DFT results

Within GGA-PBEsol, SnCaSr (Pnma, orthorhombic) is found to have a volume of the unit cell (Z = 4) of 405.0 Å³ and a volume per atom of 33.75 Å³.